First-principles data

At the r²SCAN with HSE06 band edges level, O replacing Te (O_Te) in arsenopyrite-type RuSbTe (P2₁/c) (remark: further charges may be stable) shows a transition level above valence band (+2/+1) of 0.14 eV, a transition level below conduction band (+2/+1) of 0.93 eV, a transition level above valence band (+1/0) of 0.43 eV, a transition level below conduction band (+1/0) of 0.64 eV, a transition level above valence band (0/-2) of 0.83 eV and a transition level below conduction band (0/-2) of 0.24 eV. According to r²SCAN with HSE06 band edges, interstitial Lu in RbLuO2 (R-3m) (remark: further charges may be stable) has a transition level above valence band (+3/+1) of 3.28 eV and a transition level below conduction band (+3/+1) of 1.74 eV. At the r²SCAN with HSE06 band edges level, a Ti vacancy (V_Ti) in TiGeO₄ (Cmmm) shows a transition level above valence band (0/-4) of 1.18 eV and a transition level below conduction band (0/-4) of 1.72 eV. At the DD-RSH-CAM level, a native O interstitial (Oᵢ) in Au₃ScO₆ (P-1) (remark: further charges may be stable) shows a transition level above valence band (0/-1) of 3.30 eV and a transition level below conduction band (0/-1) of 0.06 eV. According to DFT-HSE06, a S vacancy (V_S) in Li₂SrGeS₄ (I-42m) (remark: further charges may be stable) has a transition level above valence band (+2/+1) of 1.03 eV, a transition level below conduction band (+2/+1) of 2.22 eV, a transition level above valence band (+1/0) of 1.14 eV and a transition level below conduction band (+1/0) of 2.10 eV. At the DFT-HSE06 level, Al on Zn's site in AgZn2AlSe4 (I-42m) shows a transition level above valence band (+1/0) of 2.19 eV and a transition level below conduction band (+1/0) of 0.03 eV. According to DFT-HSE06, H in an interstitial position (Hᵢ) in AgMg₂InSe₄ (Cm) has a transition level above valence band (+1/0) of 1.13 eV and a transition level below conduction band (+1/0) of 0.03 eV. According to r²SCAN+rVV10 with HSE06 band edges, In on W's site in 2H-WSe2 (P63/mmc) (remark: further charges may be stable) has a transition level above valence band (0/-1) of 0.62 eV and a transition level below conduction band (0/-1) of 0.88 eV. According to DD-RSH-CAM, N replacing O (N_O) in Y₂Hf₂O₅Se₂ (I4/mmm) (Wyckoff position 8g (0, 0.5, 0.1)) (remark: further charges may be stable) has a transition level above valence band (0/-1) of 0.29 eV and a transition level below conduction band (0/-1) of 3.32 eV. At the DFT-HSE06 level, F replacing O (F_O) in BaW₂TeO₉ (P2₁) (on the 2a site, fractional coordinates 0.01, 0.14, 0.7) shows a transition level above valence band (+1/0) of 3.89 eV, a transition level below conduction band (+1/0) of 0.72 eV, a transition level above valence band (0/-1) of 3.94 eV and a transition level below conduction band (0/-1) of 0.67 eV. According to r²SCAN+rVV10 with HSE06 band edges, In on Cd's site in Ag2CdGeTe2Se2 (C2) has a transition level above valence band (+1/0) of 0.79 eV and a transition level below conduction band (+1/0) of 0.01 eV. At the r²SCAN+rVV10 with HSE06 band edges level, H in an interstitial position (Hᵢ) in Cu₂ZrTe₃ (C2/m) shows a transition level above valence band (0/-1) of 0.07 eV and a transition level below conduction band (0/-1) of 0.23 eV. At the DFT-HSE06 level, a P vacancy (V_P) in BaGe₂P₂ (P4₂mc) shows a transition level above valence band (+1/0) of 0.62 eV, a transition level below conduction band (+1/0) of 0.64 eV, a transition level above valence band (0/-1) of 0.74 eV and a transition level below conduction band (0/-1) of 0.51 eV. According to r²SCAN+rVV10 with HSE06 band edges, Te vacancy in TaTe4I (P-1) (site 2i at 0.12 0.33 0.67) (remark: further charges may be stable) has a transition level above valence band (+2/0) of 0.30 eV, a transition level below conduction band (+2/0) of 0.38 eV, a transition level above valence band (0/-2) of 0.60 eV and a transition level below conduction band (0/-2) of 0.07 eV. At the PBE0 level, a Si–Ta defect pair (Si_Hf–Ta_Hf) in monoclinic HfO₂ (remark: some electrons of Si_Hf–Ta_Hf(-2) may be the host's own; some electrons of Si_Hf–Ta_Hf(-3) may be the host's own) shows a transition level above valence band (-2/-3) of 5.87 eV.